Computed values

formula & symmetry & system & functional & result \\
\hline
Mg2NiH4 & C2/c & at 300 K & DFT (r2SCAN) & cubic anharmonic force as a percentage of the harmonic force at classical thermal displacements 24; wave-like tunneling share of κ$_{L}$ in percent 16 \\
double perovskite Sr$_{2}$CuWO$_{6}$ & - & T = 300 K & DFT (r2SCAN) & cubic anharmonic force as a percentage of the harmonic force at classical thermal displacements 17; 100 × τ$_{4ph}$⁻¹/τ$_{total}$⁻¹ for heat-carrying modes 13; wave-like tunneling share of κ$_{L}$ in percent 16 \\
NiCrF$_{6}$ & R$\bar{3}$ & T = 600 K & r2SCAN+U & cubic anharmonic force as a percentage of the harmonic force at classical thermal displacements 26; 100 × τ$_{4ph}$⁻¹/τ$_{total}$⁻¹ for heat-carrying modes 17; wave-like tunneling share of κ$_{L}$ in percent 15 \\
Nb3Te4 & P63/m & at 600 K & r2SCAN+rVV10 & cubic anharmonic force as a percentage of the harmonic force at classical thermal displacements 23; 100 × τ$_{4ph}$⁻¹/τ$_{total}$⁻¹ for heat-carrying modes 5; wave-like tunneling share of κ$_{L}$ in percent 9 \\
KNaSe & Pnma & T = 300 K & r2SCAN+rVV10 & cubic anharmonic force as a percentage of the harmonic force at classical thermal displacements 25; 100 × τ$_{4ph}$⁻¹/τ$_{total}$⁻¹ for heat-carrying modes 12; wave-like tunneling share of κ$_{L}$ in percent 10 \\
MgHg2S3 & Cmc21 & at 300 K & r2SCAN+rVV10 & cubic anharmonic force as a percentage of the harmonic force at classical thermal displacements 27; 100 × τ$_{4ph}$⁻¹/τ$_{total}$⁻¹ for heat-carrying modes 40; wave-like tunneling share of κ$_{L}$ in percent 21 \\
MgBeSi2As4 & I-4 & at 300 K & DFT (r2SCAN) & cubic anharmonic force as a percentage of the harmonic force at classical thermal displacements 16; 100 × τ$_{4ph}$⁻¹/τ$_{total}$⁻¹ for heat-carrying modes 10; wave-like tunneling share of κ$_{L}$ in percent 0.00 \\
Mg$_{4}$CdS$_{5}$ & P3m1 & T = 300 K & DFT (r2SCAN) & cubic anharmonic force as a percentage of the harmonic force at classical thermal displacements 21; 100 × τ$_{4ph}$⁻¹/τ$_{total}$⁻¹ for heat-carrying modes 14 \\
La2MnZnAs2O2 & P-4m2 & at 600 K & DFT (r2SCAN) & cubic anharmonic force as a percentage of the harmonic force at classical thermal displacements 24; 100 × τ$_{4ph}$⁻¹/τ$_{total}$⁻¹ for heat-carrying modes 11; wave-like tunneling share of κ$_{L}$ in percent 4 \\
HgZnTe$_{2}$ & I$\bar{4}$2d & T = 300 K & r2SCAN+rVV10 & cubic anharmonic force as a percentage of the harmonic force at classical thermal displacements 24; 100 × τ$_{4ph}$⁻¹/τ$_{total}$⁻¹ for heat-carrying modes 31; wave-like tunneling share of κ$_{L}$ in percent 8 \\
CaO & P6$_{3}$/mmc & T = 600 K & DFT (r2SCAN) & cubic anharmonic force as a percentage of the harmonic force at classical thermal displacements 23; 100 × τ$_{4ph}$⁻¹/τ$_{total}$⁻¹ for heat-carrying modes 12; wave-like tunneling share of κ$_{L}$ in percent 1 \\
LaAu3Sc4O12 & Im-3 & at 300 K & DFT (r2SCAN) & cubic anharmonic force as a percentage of the harmonic force at classical thermal displacements 15; 100 × τ$_{4ph}$⁻¹/τ$_{total}$⁻¹ for heat-carrying modes 5; wave-like tunneling share of κ$_{L}$ in percent 3 \\
ZnSiP & Cm & T = 600 K & r2SCAN+rVV10 & cubic anharmonic force as a percentage of the harmonic force at classical thermal displacements 24; 100 × τ$_{4ph}$⁻¹/τ$_{total}$⁻¹ for heat-carrying modes 33; wave-like tunneling share of κ$_{L}$ in percent 3 \\
CsMn(CN)$_{3}$ & Fm$\bar{3}$m & T = 600 K & DFT (r2SCAN) & cubic anharmonic force as a percentage of the harmonic force at classical thermal displacements 21 \\
Pd(SeO$_{3}$)$_{2}$ & P2$_{1}$/c & T = 600 K & DFT (r2SCAN) & cubic anharmonic force as a percentage of the harmonic force at classical thermal displacements 20; 100 × τ$_{4ph}$⁻¹/τ$_{total}$⁻¹ for heat-carrying modes 14; wave-like tunneling share of κ$_{L}$ in percent 7 \\
Ba$_{6}$SnNb$_{4}$O$_{18}$ & R$\bar{3}$m & T = 300 K & DFT (r2SCAN) & cubic anharmonic force as a percentage of the harmonic force at classical thermal displacements 16; 100 × τ$_{4ph}$⁻¹/τ$_{total}$⁻¹ for heat-carrying modes 13; wave-like tunneling share of κ$_{L}$ in percent 18 \\
CrSnVO6 & P42nm & at 600 K & r2SCAN+U & cubic anharmonic force as a percentage of the harmonic force at classical thermal displacements 19; 100 × τ$_{4ph}$⁻¹/τ$_{total}$⁻¹ for heat-carrying modes 12; wave-like tunneling share of κ$_{L}$ in percent 24 \\
ZnBeSi$_{2}$N$_{4}$ & I$\bar{4}$ & T = 600 K & DFT (r2SCAN) & cubic anharmonic force as a percentage of the harmonic force at classical thermal displacements 16; 100 × τ$_{4ph}$⁻¹/τ$_{total}$⁻¹ for heat-carrying modes 6; wave-like tunneling share of κ$_{L}$ in percent 2 \\
Ca$_{3}$Bi$_{2}$ & P$\bar{3}$m1 & T = 300 K & r2SCAN+rVV10 & cubic anharmonic force as a percentage of the harmonic force at classical thermal displacements 20; 100 × τ$_{4ph}$⁻¹/τ$_{total}$⁻¹ for heat-carrying modes 12; wave-like tunneling share of κ$_{L}$ in percent 6 \\
AgAuS$_{2}$ & C2/m & T = 300 K & r2SCAN+rVV10 & cubic anharmonic force as a percentage of the harmonic force at classical thermal displacements 20; 100 × τ$_{4ph}$⁻¹/τ$_{total}$⁻¹ for heat-carrying modes 29; wave-like tunneling share of κ$_{L}$ in percent 2 \\
Y$_{2}$MgMnO$_{6}$ & P2$_{1}$/c & T = 600 K & r2SCAN+U & cubic anharmonic force as a percentage of the harmonic force at classical thermal displacements 18; 100 × τ$_{4ph}$⁻¹/τ$_{total}$⁻¹ for heat-carrying modes 10; wave-like tunneling share of κ$_{L}$ in percent 17 \\
Sc2S3 & Pnma & at 300 K & DFT (r2SCAN) & cubic anharmonic force as a percentage of the harmonic force at classical thermal displacements 17; 100 × τ$_{4ph}$⁻¹/τ$_{total}$⁻¹ for heat-carrying modes 9; wave-like tunneling share of κ$_{L}$ in percent 23 \\
Li4RhSbO6 & C2 & at 300 K & DFT (r2SCAN) & cubic anharmonic force as a percentage of the harmonic force at classical thermal displacements 16; 100 × τ$_{4ph}$⁻¹/τ$_{total}$⁻¹ for heat-carrying modes 20; wave-like tunneling share of κ$_{L}$ in percent 16 \\
ScGaCr$_{2}$O$_{6}$ & R3 & T = 300 K & r2SCAN+U & cubic anharmonic force as a percentage of the harmonic force at classical thermal displacements 14; 100 × τ$_{4ph}$⁻¹/τ$_{total}$⁻¹ for heat-carrying modes 3; wave-like tunneling share of κ$_{L}$ in percent 2 \\